## cubic WRuGe2 [Fm-3m]
PBEsol results
volume of the unit cell (Z = 4): 228.3 Å³

## tetragonal La2Ni2O5 [P42/m]
r2SCAN+rVV10 results
unit cell volume (Z = 2): 233.5 Å³

## Zn2Hg2SeSTe2 [Pmm2]
PBEsol results
cell volume V: 218.6 Å³
number of formula units Z: 1

## tetragonal CsLiWO4 [I-4]
r²SCAN results
unit cell volume: 288.7 Å³
number of atoms in the cell: 14

## monoclinic P2BrCl7 [P21]
r²SCAN results
unit cell volume: 593.8 Å³
number of atoms in the cell: 20

## tetragonal CrN [I4/mmm]
r²SCAN results
volume of the unit cell: 36.00 Å³
number of formula units Z: 2

## chalcostibite CuSbS2
PBEsol results
unit-cell volume: 320.0 Å³
number of atoms in the cell: 16

## NbMo7 [P4/mmm]
HSE06 results
unit cell volume (Z = 1): 125.3 Å³
volume per atom: 15.66 Å³

## tetragonal Ag2GaAlSe4 [I-42m]
PBE0+SOC results
volume of the conventional unit cell: 397.9 Å³
number of atoms in the cell: 16
volume per atom: 24.87 Å³

## rhombohedral Ta2NbN3 [R32]
PBE results
unit-cell volume (hexagonal axes, 18 atoms): 196.4 Å³

## tetragonal Sr3Ga2O5Cl2 [I4/mmm]
r²SCAN results
unit cell volume: 368.4 Å³
number of formula units Z: 2

## orthorhombic GdLuGe [Pnma]
r²SCAN results
unit cell volume (Z = 4): 299.9 Å³